First-principles data

According to r2SCAN, Nb2Mn3Ni in R-3m has a net spin moment of 0.0 Bohr magnetons per atom. According to r2SCAN, BiAlIrO6 in P-31c (at 300 K) has a size of cubic forces relative to harmonic forces in per cent for classical thermal motion of 14, a four-phonon scattering as a percentage of all scattering of heat-carrying phonons of 8 and a percentage of κ_lat carried by phonon coherences of 7. At the r2SCAN+D3(BJ) level, monoclinic C2H3AgClN in No. 11 (under an applied pressure of 3 GPa) (remark: doubtful) shows a me* of 1.66 m_0. According to HSE06, monoclinic Ca4MgNi3Si8O24 in No. 5 has an electronic dielectric constant of 2.98, a n of 1.73, a birefringence Δn of 0.037, a normal-incidence reflectance below the band gap of 0.071 and an electronic part of the polarisability (αel) of 41.5 Å³ per formula unit.